* Mn4Co3Fe (space group P4/mmm): LDA unit cell volume (8 atoms) 84.62 Å³, volume per atom 10.58 Å³
* Hf2Ni3Si4 (space group Cmce): PBEsol volume of the unit cell 473.6 Å³, number of atoms in the cell 36
* LiAlCl4 (space group I-4): r2SCAN+rVV10 volume of the conventional unit cell (Z = 2) 298.6 Å³
* MgZrN2 (space group Pnma): r2SCAN unit cell volume (Z = 4) 212.5 Å³
* TaSe (space group R-3m): r2SCAN+rVV10 unit cell volume (hexagonal axes) 252.1 Å³, number of atoms in the cell 12
* MgBe8C3N2 (space group P-3m1): r2SCAN+rVV10 unit cell volume 98.42 Å³, number of atoms in the cell 14
* TaRu3Si2 (space group P4/mmm): OFR2 volume of the unit cell (6 atoms) 80.25 Å³
* La4AsTe3 (space group Cmmm): PBEsol volume of the conventional unit cell (Z = 2) 505.9 Å³
* Hf3Zr2TiN6 (space group C2/m): MACE-MPA-0 (machine-learned potential) unit cell volume (Z = 2) 278.1 Å³, volume per atom 11.59 Å³
* MnIr2In4 (space group R-3m): r2SCAN (remark: not the ground state) volume of the conventional unit cell (hexagonal axes) 396.2 Å³, number of atoms in the cell 21
* In3PAs2 (space group P3m1): PBE unit cell volume (6 atoms) 170.1 Å³, volume per atom 28.35 Å³
* CsNa2BiBr6 (space group R3): r2SCAN cell volume (hexagonal axes) 1065 Å³, number of atoms in the cell 30
* Cd3Ga3Sb3Se2S (space group Cm): MACE-MPA-0 (machine-learned potential) cell volume (Z = 2) 701.2 Å³, volume per atom 29.22 Å³
* La2Ir2ZnPd (space group C2/m): BEEF-vdW conventional cell volume 239.4 Å³, number of formula units Z 2, volume per atom 19.95 Å³
* In5N2P2Sb (space group I-4m2): PBEsol conventional cell volume (20 atoms) 449.8 Å³
* Hf6NiAl2 (space group P-62m): HSE06 conventional cell volume (Z = 1) 176.9 Å³
* cubic BaSnO3 (space group Pm-3m): r2SCAN+rVV10 unit-cell volume 69.85 Å³, number of formula units Z 1, volume per atom 13.97 Å³
* Cd3Hg2Se4Te (space group R3m): Stillinger-Weber (force field) cell volume (hexagonal axes) 870.6 Å³, number of atoms in the cell 30
* Ti2MoN3 (space group I4/mmm): PBE volume of the unit cell (Z = 2) 117.5 Å³
* ZnY2O4 (space group Fd-3m): PBEsol cell volume 784.1 Å³, number of formula units Z 8, volume per atom 14.00 Å³
* NbPd2Al (space group P4/mmm): SevenNet-0 (machine-learned potential) cell volume 62.57 Å³, number of atoms in the cell 4
* monoclinic Cu2SiS3 (space group Cc): HSE06 unit-cell volume (Z = 4) 427.6 Å³
* CsMgZn3As3 (space group Pmm2): PBEsol unit cell volume 186.5 Å³, number of formula units Z 1, volume per atom 23.32 Å³
* ErAs (space group Fm-3m): TPSS (remark: not the ground state) unit cell volume (8 atoms) 192.4 Å³, volume per atom 24.05 Å³